HSE06 gives the (110) surface of Fr2NaAlCl6 in Fm-3m (10.9 Å film) a mean distance to the nearest neighbour of 2.628 Å, a distance between the film's outermost nuclei of 10.58 Å and a shortest distance between two atoms of 2.231 Å.

r2SCAN predicts that CaNi2As2 in P4/nmm (-4.5% biaxial strain in the (001) plane, other dimensions held) has a mean distance to the nearest neighbour of 2.441 Å, a shortest distance from Ni to its first shell of neighbours of 2.278 Å and a longest distance from Ni to its first shell of neighbours of 2.344 Å.